Computed values

With r2SCAN+U, we obtain for the (1 0 0) face of monoclinic BaMn$_3$(P$_2$O$_7$)$_2$ [P2$_1$/c, #14] (terminated by half a layer of MnO$_2$, with O beneath) an unoccupied surface-state position below the conduction band edge of 0.38 eV and a half the trace of the surface stress tensor (tensile positive) of -0.5 N/m.

With r2SCAN+U, we obtain for the (0 0 1) face of orthorhombic thulium orthoferrite (O-terminated, with 2 O and Tm beneath) (remark: 4f levels left out) an unoccupied surface-state position below the conduction band edge of 0.19 eV and a half the trace of the surface stress tensor (tensile positive) of 4.9 N/m.

Calculations on the (100) surface of Ca4As2S [I-42d] (ending in half a plane of S over 2 Ca) with DFT (r2SCAN) yield an unoccupied surface-state position below the conduction band edge of 0.20 eV and a half the trace of the surface stress tensor (tensile positive) of 0.4 N/m.

With DFT (r2SCAN), we obtain for the (1 1 0) face of orthorhombic Ba$_5$Nb$_2$O$_{10}$ [Cmc2$_1$, #36] (terminated by half a layer of Ba$_4$O$_2$, with O beneath) an unoccupied surface-state position below the conduction band edge of 0.33 eV and a half the trace of the surface stress tensor (tensile positive) of 0.6 N/m.

With r2SCAN+U, we obtain for the (100) surface of Ca2CoSi2O7 [P-421m] (ending in O over Ca) an unoccupied surface-state position below the conduction band edge of 0.72 eV and a half the trace of the surface stress tensor (tensile positive) of 0.9 N/m.